Computed values

When CaIn2Bi2 [Cmcm] is calculated with r2SCAN+rVV10, the width of hyperbolic range is 0.00 eV and the mean interband ε2 from 800 to 2500 nm is 52.